Computed values

trigonal Hg₅S₃Se₃Zn [P3m1, #156]
functional: PET-OMat-S (machine-learned potential)
G_Hill: 16.57 GPa
E_Hill: 44.48 GPa
elastic stiffness constant C11: 68.07 GPa
elastic stiffness constant C12: 37.71 GPa
elastic stiffness constant C13: 32.11 GPa
elastic stiffness constant C33: 84.23 GPa

orthorhombic Cu₃GaNi [Cmcm, #63]
functional: r²SCAN
ε′(633 nm): -9.3
imaginary part of the dielectric function at 633 nm: 18